Simulation summary

Calculations on monoclinic Mo9O26 in #13 with r2SCAN+U yield a Mo 4d orbital occupancy per atom of 3.3, a barycentre of the filled part of the Mo 4d band referenced to the valence band edge Ev of -6.14 eV, an O 2p orbital occupancy per atom of 4.7 and a barycentre of the filled part of the O 2p band referenced to the valence band edge Ev of -4.66 eV.
With DFT-r2SCAN, we obtain for LaBC in #19 a C11 of 179 GPa, a C12 of 62.9 GPa, a C13 of 58.4 GPa, a C22 of 195 GPa, a C23 of 46.7 GPa and a C33 of 199 GPa.
Calculations on Ba2CuAuN in P4/mmm with r2SCAN+rVV10 yield a Ba 5p orbital occupancy per atom of 6.0, a barycentre of the filled part of the Ba 5p band referenced to the Fermi energy of -13.86 eV, a Cu 3d orbital occupancy per atom of 9.5, a barycentre of the filled part of the Cu 3d band referenced to the Fermi energy of -3.45 eV, an Au 5d orbital occupancy per atom of 9.8 and a barycentre of the filled part of the Au 5d band referenced to the Fermi energy of -4.83 eV.
With HSE06+D3, we obtain for CTe2 in #60 (at p = 1.5 GPa) (remark: without LO-TO splitting) an ω_max(Γ) of 1138 cm-1.